r2SCAN+rVV10 gives Cu$_{2}$GeHgSe$_{2}$Te$_{2}$ [C2, monoclinic] a stiffness matrix element C$_{44}$ of 31.8 GPa, a stiffness matrix element C$_{55}$ of 20.2 GPa, a stiffness matrix element C$_{66}$ of 32.9 GPa, a stiffness matrix element C$_{15}$ of -10.8 GPa, a stiffness matrix element C$_{25}$ of 0.7 GPa and a stiffness matrix element C$_{35}$ of 7.3 GPa.
DFT-r2SCAN gives the Sr-Cu-Ga compound Sr$_{3}$Cu$_{2}$Ga$_{7}$ [R$\bar{3}$m, rhombohedral] a stiffness matrix element C$_{11}$ of 107 GPa, a stiffness matrix element C$_{12}$ of 32.1 GPa, a stiffness matrix element C$_{13}$ of 36.4 GPa, a stiffness matrix element C$_{33}$ of 114 GPa, a stiffness matrix element C$_{44}$ of 44.0 GPa and a stiffness matrix element C$_{14}$ of -5.2 GPa.
DFT-r2SCAN predicts that Nb$_{4}$MoSb$_{4}$ (niobium molybdenum antimonide) [I4/m, tetragonal] has a stiffness matrix element C$_{16}$ of 12.0 GPa.
r2SCAN+rVV10 predicts that C$_{20}$H$_{22}$Ag$_{2}$F$_{12}$O$_{4}$S$_{4}$ [P$\bar{1}$, triclinic] has a stiffness matrix element C$_{45}$ of 0.3 GPa, a stiffness matrix element C$_{46}$ of -0.1 GPa and a stiffness matrix element C$_{56}$ of 0.3 GPa.
r2SCAN+rVV10 predicts that BiMoS (bismuth molybdenum sulfide) [C2/m, monoclinic] has a stiffness matrix element C$_{11}$ of 110 GPa, a stiffness matrix element C$_{12}$ of 22.0 GPa, a stiffness matrix element C$_{13}$ of 31.2 GPa, a stiffness matrix element C$_{22}$ of 182 GPa, a stiffness matrix element C$_{23}$ of 41.6 GPa and a stiffness matrix element C$_{33}$ of 128 GPa.
DFT-r2SCAN predicts that AgO$_{13}$P$_{4}$Ta [P2$_{1}$2$_{1}$2$_{1}$, orthorhombic] has a stiffness matrix element C$_{44}$ of 13.8 GPa, a stiffness matrix element C$_{55}$ of 38.4 GPa and a stiffness matrix element C$_{66}$ of 38.6 GPa.
DFT-r2SCAN predicts that Co3Ni [C2/m] has a stiffness matrix element C$_{44}$ of 118 GPa, a stiffness matrix element C$_{55}$ of 92.4 GPa, a stiffness matrix element C$_{66}$ of 52.9 GPa, a stiffness matrix element C$_{15}$ of 31.8 GPa, a stiffness matrix element C$_{25}$ of 42.1 GPa and a stiffness matrix element C$_{35}$ of -66.9 GPa.
DFT-r2SCAN gives La2N2Se [C2/c] a stiffness matrix element C$_{11}$ of 152 GPa, a stiffness matrix element C$_{12}$ of 58.9 GPa, a stiffness matrix element C$_{13}$ of 57.5 GPa, a stiffness matrix element C$_{22}$ of 133 GPa, a stiffness matrix element C$_{23}$ of 43.0 GPa and a stiffness matrix element C$_{33}$ of 161 GPa.
DFT-r2SCAN predicts that As$_{2}$Co$_{2}$NSr$_{2}$ [C2/m, monoclinic] has a stiffness matrix element C$_{11}$ of 143 GPa, a stiffness matrix element C$_{12}$ of 21.7 GPa, a stiffness matrix element C$_{13}$ of 34.8 GPa, a stiffness matrix element C$_{22}$ of 128 GPa, a stiffness matrix element C$_{23}$ of 49.9 GPa and a stiffness matrix element C$_{33}$ of 93.3 GPa.
DFT-r2SCAN gives the Ti-Ru compound Ti$_{5}$Ru$_{3}$ [P4/mmm, tetragonal] a stiffness matrix element C$_{11}$ of 379 GPa, a stiffness matrix element C$_{12}$ of 93.8 GPa, a stiffness matrix element C$_{13}$ of 109 GPa, a stiffness matrix element C$_{33}$ of 314 GPa, a stiffness matrix element C$_{44}$ of 84.9 GPa and a stiffness matrix element C$_{66}$ of 74.1 GPa.
DFT-r2SCAN predicts that LiTaO$_{3}$ (lithium metatantalate) [P$\bar{1}$, triclinic] has a stiffness matrix element C$_{44}$ of 22.6 GPa, a stiffness matrix element C$_{55}$ of 38.8 GPa, a stiffness matrix element C$_{66}$ of 24.0 GPa, a stiffness matrix element C$_{14}$ of 3.1 GPa, a stiffness matrix element C$_{15}$ of 4.5 GPa and a stiffness matrix element C$_{16}$ of -4.6 GPa.
DFT-r2SCAN gives the Pd-Pt-In compound PdPtIn$_{2}$ [Fm$\bar{3}$m, cubic] a stiffness matrix element C$_{11}$ of 166 GPa, a stiffness matrix element C$_{12}$ of 139 GPa and a stiffness matrix element C$_{44}$ of 54.5 GPa.
DFT-r2SCAN predicts that K2NbF7 [P21/c] has a stiffness matrix element C$_{11}$ of 38.6 GPa, a stiffness matrix element C$_{12}$ of 21.1 GPa, a stiffness matrix element C$_{13}$ of 20.9 GPa, a stiffness matrix element C$_{22}$ of 48.1 GPa, a stiffness matrix element C$_{23}$ of 18.2 GPa and a stiffness matrix element C$_{33}$ of 41.8 GPa.
DFT-r2SCAN predicts that Ca2NiPtSn4 [Amm2] has a stiffness matrix element C$_{11}$ of 104 GPa, a stiffness matrix element C$_{12}$ of 77.1 GPa, a stiffness matrix element C$_{13}$ of 39.3 GPa, a stiffness matrix element C$_{22}$ of 133 GPa, a stiffness matrix element C$_{23}$ of 39.7 GPa and a stiffness matrix element C$_{33}$ of 87.0 GPa.
DFT-r2SCAN gives the La-Y-Rh compound LaYRh [P2$_{1}$/c, monoclinic] a stiffness matrix element C$_{46}$ of 1.1 GPa.
r2SCAN+U gives Mn$_{3}$Cr$_{3}$V$_{2}$O$_{16}$ (manganese chromium vanadium oxide) [P1, triclinic] a stiffness matrix element C$_{24}$ of -1.1 GPa, a stiffness matrix element C$_{25}$ of 0.2 GPa, a stiffness matrix element C$_{26}$ of 3.3 GPa, a stiffness matrix element C$_{34}$ of -1.4 GPa, a stiffness matrix element C$_{35}$ of -3.1 GPa and a stiffness matrix element C$_{36}$ of 1.6 GPa.
r2SCAN+rVV10 gives Zr$_{3}$Sn$_{2}$Se$_{8}$ (zirconium tin selenide) [C2/m, monoclinic] a stiffness matrix element C$_{44}$ of 23.9 GPa, a stiffness matrix element C$_{55}$ of 21.9 GPa, a stiffness matrix element C$_{66}$ of 4.1 GPa, a stiffness matrix element C$_{15}$ of 0.7 GPa, a stiffness matrix element C$_{25}$ of 1.1 GPa and a stiffness matrix element C$_{35}$ of -1.7 GPa.
r2SCAN+rVV10 predicts that BiN2F3 [P21/m] has a stiffness matrix element C$_{11}$ of 72.5 GPa, a stiffness matrix element C$_{12}$ of -6.7 GPa, a stiffness matrix element C$_{13}$ of 4.0 GPa, a stiffness matrix element C$_{22}$ of 46.2 GPa, a stiffness matrix element C$_{23}$ of 3.2 GPa and a stiffness matrix element C$_{33}$ of 11.9 GPa.
r2SCAN+rVV10 predicts that BaZrSe$_{3}$ (barium zirconium selenide) [Pnma, orthorhombic] has a stiffness matrix element C$_{11}$ of 61.2 GPa, a stiffness matrix element C$_{12}$ of 34.4 GPa, a stiffness matrix element C$_{13}$ of 41.3 GPa, a stiffness matrix element C$_{22}$ of 102 GPa, a stiffness matrix element C$_{23}$ of 28.9 GPa and a stiffness matrix element C$_{33}$ of 86.5 GPa.
r2SCAN+rVV10 predicts that the Ca-Ir compound Ca$_{3}$Ir [Cmcm, orthorhombic] has a stiffness matrix element C$_{11}$ of 69.6 GPa, a stiffness matrix element C$_{12}$ of 30.5 GPa, a stiffness matrix element C$_{13}$ of 29.5 GPa, a stiffness matrix element C$_{22}$ of 28.9 GPa, a stiffness matrix element C$_{23}$ of 18.6 GPa and a stiffness matrix element C$_{33}$ of 66.9 GPa.
DFT-r2SCAN predicts that the Hf-Ti-Ru compound HfTi$_{2}$Ru [Immm, orthorhombic] has a stiffness matrix element C$_{44}$ of 83.9 GPa, a stiffness matrix element C$_{55}$ of 78.8 GPa and a stiffness matrix element C$_{66}$ of 65.2 GPa.
r2SCAN+rVV10 predicts that Sb$_{2}$S$_{3}$ (diantimony trisulfide) [P2$_{1}$/c, monoclinic] has a stiffness matrix element C$_{11}$ of 23.4 GPa, a stiffness matrix element C$_{12}$ of 5.5 GPa, a stiffness matrix element C$_{13}$ of 17.1 GPa, a stiffness matrix element C$_{22}$ of 30.3 GPa, a stiffness matrix element C$_{23}$ of 12.5 GPa and a stiffness matrix element C$_{33}$ of 92.9 GPa.
DFT-r2SCAN gives Sr$_{2}$Pd$_{6}$As$_{5}$ (strontium palladium arsenide) [I4/mmm, tetragonal] a stiffness matrix element C$_{11}$ of 155 GPa, a stiffness matrix element C$_{12}$ of 59.1 GPa, a stiffness matrix element C$_{13}$ of 78.5 GPa, a stiffness matrix element C$_{33}$ of 143 GPa, a stiffness matrix element C$_{44}$ of 36.4 GPa and a stiffness matrix element C$_{66}$ of 24.6 GPa.
DFT-r2SCAN predicts that the Rh-Pt compound Rh$_{8}$Pt [I4/mmm, tetragonal] has a stiffness matrix element C$_{11}$ of 510 GPa, a stiffness matrix element C$_{12}$ of 135 GPa, a stiffness matrix element C$_{13}$ of 203 GPa, a stiffness matrix element C$_{33}$ of 442 GPa, a stiffness matrix element C$_{44}$ of 187 GPa and a stiffness matrix element C$_{66}$ of 119 GPa.
DFT-r2SCAN predicts that La2MgIrO6 [P21/c] has a stiffness matrix element C$_{44}$ of 60.6 GPa, a stiffness matrix element C$_{55}$ of 55.5 GPa, a stiffness matrix element C$_{66}$ of 94.9 GPa, a stiffness matrix element C$_{15}$ of 16.5 GPa, a stiffness matrix element C$_{25}$ of 5.3 GPa and a stiffness matrix element C$_{35}$ of -7.9 GPa.
DFT-r2SCAN predicts that Ca$_{2}$Ru$_{3}$B$_{5}$ (calcium ruthenium boride) [C2, monoclinic] has a stiffness matrix element C$_{11}$ of 221 GPa, a stiffness matrix element C$_{12}$ of 65.4 GPa, a stiffness matrix element C$_{13}$ of 92.4 GPa, a stiffness matrix element C$_{22}$ of 339 GPa, a stiffness matrix element C$_{23}$ of 109 GPa and a stiffness matrix element C$_{33}$ of 319 GPa.
r2SCAN+U gives CuZnCoF$_{6}$ (copper zinc cobalt fluoride) [C2/c, monoclinic] a stiffness matrix element C$_{46}$ of 0.9 GPa.
r2SCAN+rVV10 gives C10H14Cd2Cl4CuN4O8 [P-1] a stiffness matrix element C$_{44}$ of 11.7 GPa, a stiffness matrix element C$_{55}$ of 14.0 GPa, a stiffness matrix element C$_{66}$ of 15.0 GPa, a stiffness matrix element C$_{14}$ of 4.2 GPa, a stiffness matrix element C$_{15}$ of 9.3 GPa and a stiffness matrix element C$_{16}$ of -1.5 GPa.
DFT-r2SCAN gives the V-Ni-Ga compound V$_{2}$NiGa [P4/mmm, tetragonal] a stiffness matrix element C$_{11}$ of 177 GPa, a stiffness matrix element C$_{12}$ of 178 GPa, a stiffness matrix element C$_{13}$ of 112 GPa, a stiffness matrix element C$_{33}$ of 254 GPa, a stiffness matrix element C$_{44}$ of 113 GPa and a stiffness matrix element C$_{66}$ of 103 GPa.
r2SCAN+rVV10 gives RbZnP (rubidium zinc phosphide) [P$\bar{6}$m2, hexagonal] a stiffness matrix element C$_{11}$ of 116 GPa, a stiffness matrix element C$_{12}$ of 32.8 GPa, a stiffness matrix element C$_{13}$ of 10.5 GPa, a stiffness matrix element C$_{33}$ of 62.8 GPa and a stiffness matrix element C$_{44}$ of 17.9 GPa.
DFT-r2SCAN gives Pd$_{2}$Ge (palladium germanide) [Pnma, orthorhombic] a stiffness matrix element C$_{11}$ of 187 GPa, a stiffness matrix element C$_{12}$ of 159 GPa, a stiffness matrix element C$_{13}$ of 125 GPa, a stiffness matrix element C$_{22}$ of 180 GPa, a stiffness matrix element C$_{23}$ of 147 GPa and a stiffness matrix element C$_{33}$ of 242 GPa.
r2SCAN+rVV10 gives orthorhombic Sb2Se3 [Pnma] a stiffness matrix element C$_{44}$ of 24.9 GPa, a stiffness matrix element C$_{55}$ of 16.0 GPa and a stiffness matrix element C$_{66}$ of 5.9 GPa.